Computed values

La4RuAu (C2/c) by PET-OMAD-S (machine-learned potential) → volume of the unit cell (Z = 4) 674.4 Å³
Cd5SSeTe3 (R3m) by SCAN+rVV10 → unit cell volume (hexagonal axes) 935.7 Å³, number of formula units Z 3, volume per atom 31.19 Å³
Ti2RuNiBi2 (I-42d) by hybrid DFT (HSE06) → cell volume V 456.2 Å³, number of atoms in the cell 24
wurtzite aluminum monophosphide (P6<sub>3</sub>mc) by revPBE → unit-cell volume (Z = 2) 84.76 Å³
Hf<sub>4</sub>RuAlC<sub>2</sub> (P-6m2) by PET-OMat-S (machine-learned potential) → conventional cell volume 128.1 Å³, number of atoms in the cell 8
Tl<sub>3</sub>CdSbO<sub>5</sub> (P-1) by r2SCAN+rVV10 → volume of the conventional unit cell (Z = 2) 370.2 Å³
CaMg<sub>2</sub>S<sub>3</sub> (Immm) by DFT-PBEsol → conventional cell volume 229.2 Å³, number of atoms in the cell 12
TiNiPd<sub>2</sub> (P4/mmm) by DFT (r2SCAN) → unit cell volume (Z = 1) 54.72 Å³, volume per atom 13.68 Å³
2H-carborundum (P6<sub>3</sub>mc) by DFT (LDA) → unit cell volume 40.83 Å³, number of formula units Z 2
Fr2CuIr(CN)6 (Fm-3m) by r2SCAN+rVV10 → unit cell volume 1216 Å³, number of formula units Z 4, volume per atom 19.00 Å³
Cu<sub>2</sub>NbO<sub>4</sub>F (P4/nmm) by DFT (r2SCAN) → cell volume (Z = 2) 188.6 Å³, volume per atom 11.79 Å³
gallium mononitride (R3m) by MACE-MPA-0 (machine-learned potential) → unit cell volume (hexagonal axes) 350.3 Å³, number of atoms in the cell 30, volume per atom 11.68 Å³
CsCl-type barium monotelluride by DFT-PBE → volume of the unit cell 76.42 Å³, number of atoms in the cell 2, volume per atom 38.21 Å³
tristrontium aluminate (R-3) by hybrid DFT (HSE06) → volume of the unit cell (hexagonal axes) 1520 Å³, number of formula units Z 9
La6Ni4N6Sb3P (Amm2) by DFT (r2SCAN) → volume of the conventional unit cell (Z = 2) 708.0 Å³, volume per atom 17.70 Å³
Ba<sub>2</sub>BiNbO<sub>6</sub> (R-3) by r2SCAN+rVV10 → unit cell volume (hexagonal axes) 468.6 Å³, number of formula units Z 3, volume per atom 15.62 Å³
Mg6HfZr2In3 (C2/m) by hybrid DFT (HSE06) → unit cell volume (24 atoms) 511.0 Å³, volume per atom 21.29 Å³
CeMg8Zn (Cm) by DFT (r2SCAN) → unit cell volume (Z = 4) 898.0 Å³, volume per atom 22.45 Å³
Zr<sub>2</sub>Te<sub>5</sub>S (Pm) by r2SCAN+D4 → unit cell volume 234.5 Å³, number of formula units Z 1
BaCdF<sub>4</sub> (R-3m) by DFT-PBEsol → unit-cell volume (hexagonal axes, 18 atoms) 291.4 Å³
Lu<sub>2</sub>TiNbO<sub>7</sub> (Cm) by MACE-MPA-0 (machine-learned potential) → volume of the unit cell 331.2 Å³, number of formula units Z 2
Zr<sub>2</sub>OsTe<sub>2</sub> (P6<sub>3</sub>/mmc) by r2SCAN+rVV10 → unit cell volume (10 atoms) 258.9 Å³, volume per atom 25.89 Å³
indium orthoniobate (P-4m2) by DFT-PBEsol → cell volume 66.65 Å³, number of atoms in the cell 6, volume per atom 11.11 Å³
AgCu<sub>7</sub> (P-6m2) by GFN1-xTB (tight binding) → volume of the conventional unit cell 127.9 Å³, number of formula units Z 1, volume per atom 15.99 Å³